First-principles data

Crystal  Symmetry  Functional  Result
ScGa2AlN4  Amm2  r2SCAN  unit-cell volume (16 atoms) 191.2 Å³
V4Al23  No. 194  PBEsol  unit cell volume (Z = 2) 851.2 Å³; volume per atom 15.76 Å³
zirconium(III) iodide  No. 59  r²SCANh  cell volume 667.5 Å³; number of formula units Z 4
MgSnN2  P41212  r2SCAN  unit-cell volume 232.2 Å³; number of atoms in the cell 16
BaSrO2  No. 166  r2SCAN  unit cell volume (hexagonal axes) 229.8 Å³; number of formula units Z 3
IrO(AsO4)  No. 1  r²SCAN+rVV10  cell volume V (Z = 2) 184.5 Å³
Nb6Mo5Cu  No. 71  r2SCAN  unit-cell volume 395.0 Å³; number of atoms in the cell 24; volume per atom 16.46 Å³
AlNiCu2  Pmm2  PET-OMat-S (machine-learned potential)  unit cell volume 48.07 Å³; number of atoms in the cell 4
InTaO3  No. 155  PBE  conventional cell volume (hexagonal axes, Z = 6) 457.9 Å³
HfTiInAl  No. 99  HSE06  unit cell volume 75.08 Å³; number of atoms in the cell 4; volume per atom 18.77 Å³
Rh2In2Sn  No. 164  PET-OMAD-S (machine-learned potential)  unit cell volume 94.44 Å³; number of formula units Z 1
Ni3SnC  No. 221  r2SCAN  volume of the conventional unit cell 57.25 Å³; number of formula units Z 1
RbCaAt3  No. 194  r2SCAN  cell volume V 498.1 Å³; number of formula units Z 2
K2TmYO4  No. 10  r2SCAN  unit-cell volume 125.4 Å³; number of formula units Z 1; volume per atom 15.67 Å³
CoZr2SnTe2  No. 115  r2SCAN  volume of the unit cell (Z = 1) 134.9 Å³
In6P5As  C222  LDA  conventional cell volume 608.0 Å³; number of atoms in the cell 24
MgTi5N6  No. 12  r2SCAN  unit cell volume 227.8 Å³; number of formula units Z 2
SrScCuSeTe2  Cmcm  r2SCAN  unit-cell volume 624.0 Å³; number of formula units Z 4
tellurium-I  -  PBE  cell volume V (3 atoms) 104.4 Å³; volume per atom 34.79 Å³
V4O7  P-1  PBEsol  unit cell volume (22 atoms) 216.7 Å³
BVCGe  R3m  PBE+D3(BJ)  unit cell volume (hexagonal axes) 137.9 Å³; number of formula units Z 3
Si2GeN4  No. 74  MACE-MPA-0 (machine-learned potential)  unit-cell volume 251.7 Å³; number of formula units Z 4
K2MgH4  No. 139  LDA  unit cell volume 201.1 Å³; number of atoms in the cell 14
beta-PbO  Pbcm  rev-vdW-DF2  volume of the unit cell 157.2 Å³; number of formula units Z 4
NiGeO2  No. 4  r²SCAN+U  unit cell volume 124.1 Å³; number of atoms in the cell 8; volume per atom 15.51 Å³
BN  F-43m  GFN1-xTB (tight binding)  unit cell volume (8 atoms) 47.12 Å³
niobium diarsenide  No. 12  PET-OMAD-S (machine-learned potential)  volume of the unit cell 213.2 Å³; number of formula units Z 4
nickel  No. 229  PBEsol  unit cell volume (2 atoms) 20.90 Å³; volume per atom 10.45 Å³
ordered Sn0.25Ge0.75  No. 156  LDA  cell volume (4 atoms) 98.08 Å³
Ca3Zn  No. 123  SevenNet-l3i5 (machine-learned potential)  conventional cell volume 133.2 Å³; number of formula units Z 1; volume per atom 33.31 Å³
DyYGaAlO6  No. 2  r2SCAN  volume of the unit cell 211.2 Å³; number of formula units Z 2
NaLiRaSnS4  No. 82  HSE06  unit cell volume (Z = 2) 414.6 Å³